Calculated properties

According to r²SCAN, HfRhZn$_{2}$ in Pmmn has a distance to the convex hull of 46 meV/atom, a cohesive energy E$_{c}$ of 4.22 eV/atom, a N(E$_{F}$) of 0.35 per eV per atom, a bare linear specific-heat coefficient γ$_{b}$ of 3.32 mJ/(mol K²), a density of 11.13 g/cm³ and a formation energy per atom including spin-orbit coupling of -0.535 eV/atom. At the r²SCAN level, LiSmO$_{2}$ in P2$_{1}$/c shows a lattice vibrational entropy at 50 K of 4.4 J/(mol K), a lattice vibrational entropy at 100 K of 18.4 J/(mol K), a lattice vibrational entropy at 200 K of 50.4 J/(mol K), a lattice vibrational entropy at 298 K of 79.2 J/(mol K), a lattice vibrational entropy at 600 K of 140.0 J/(mol K) and a lattice vibrational entropy at 1000 K of 189.2 J/(mol K). At the PBEsol+DMFT at 600 K with a fixed double counting level, KV$_{3}$Se$_{3}$ in P2$_{1}$/m shows a relative DMFT spectral weight of the magnetic ions at the poorer gap edge (taken as 0 for no gap or a gap set by a wide band) of 0.00 % and an electronic heat capacity coefficient by DMFT of 39.2 mJ/(mol K²). According to r²SCAN, Y$_{2}$OS$_{2}$ in P2$_{1}$/c has a lattice vibrational entropy at 50 K of 8.5 J/(mol K), a lattice vibrational entropy at 100 K of 35.0 J/(mol K), a lattice vibrational entropy at 200 K of 89.0 J/(mol K), a lattice vibrational entropy at 298 K of 130.5 J/(mol K), a lattice vibrational entropy at 600 K of 211.5 J/(mol K) and a lattice vibrational entropy at 1000 K of 274.0 J/(mol K).